Computed values

- ordered AgInTe0.5Se1.5 [C2]: GW (G₀W₀@r2SCAN) VBM quasiparticle weight Z 0.73, spectral weight of the quasiparticle peak at the CBM 0.77
- CaCuO2 [P4/mmm]: GW (G₀W₀@HSE06) VBM quasiparticle weight Z 0.77, spectral weight of the quasiparticle peak at the CBM 0.83
- Cu4FeGe2S7 [C2]: GW (G₀W₀@r2SCAN) VBM quasiparticle weight Z 0.64, spectral weight of the quasiparticle peak at the CBM 0.74
- Cu2CdSiSe3S [Cm]: GW (G₀W₀@r2SCAN) VBM quasiparticle weight Z 0.71, spectral weight of the quasiparticle peak at the CBM 0.78
- Cu2CrS4 [I-42m]: GW (G₀W₀@r2SCAN) VBM quasiparticle weight Z 0.69, spectral weight of the quasiparticle peak at the CBM 0.65, calculated band gap with SOC 0.95 eV
- NbWO5 [C2/c]: GW (G₀W₀@r2SCAN) VBM quasiparticle weight Z 0.73, spectral weight of the quasiparticle peak at the CBM 0.75
- Lu2O2(O2) [C2/m]: GW (G₀W₀@r2SCAN) VBM quasiparticle weight Z 0.78, spectral weight of the quasiparticle peak at the CBM 0.81
- Y2Cu2O2SeS [P4mm]: GW (G₀W₀@r2SCAN) VBM quasiparticle weight Z 0.74, spectral weight of the quasiparticle peak at the CBM 0.80
- Cu2GaBSe4 [I-4]: GW (G₀W₀@r2SCAN) VBM quasiparticle weight Z 0.73, spectral weight of the quasiparticle peak at the CBM 0.79
- AgBiSeS [P63mc]: GW (G₀W₀@r2SCAN) VBM quasiparticle weight Z 0.75, spectral weight of the quasiparticle peak at the CBM 0.78